Calculated properties

Sr3Sb4 (space group Fdd2) by r2SCAN+rVV10 -> unit cell volume (56 atoms) 1933 Å³, volume per atom 34.52 Å³
KNaAl2Si2 (space group P4mm) by r2SCAN -> cell volume (6 atoms) 139.8 Å³, volume per atom 23.30 Å³
Hf2AgN (space group P6_3/mmc) by PET-OMAD-S (machine-learned potential) -> volume of the conventional unit cell 124.6 Å³, number of formula units Z 2
Mn3Fe2Se6 (space group P-3m1) by r2SCAN -> unit cell volume (11 atoms) 242.7 Å³
InGa2AlP2As2 (space group Cm) by LDA -> conventional cell volume (16 atoms) 355.5 Å³, volume per atom 22.22 Å³
Cu2Ga6As3PTe4 (space group Fmm2) by r2SCAN -> conventional cell volume 1575 Å³, number of atoms in the cell 64
TiTaV2C4 (space group C2/m) by r2SCAN -> volume of the unit cell 157.0 Å³, number of atoms in the cell 16
NaTl-type LiZn (space group Fd-3m) by r2SCAN -> unit-cell volume (Z = 8) 226.4 Å³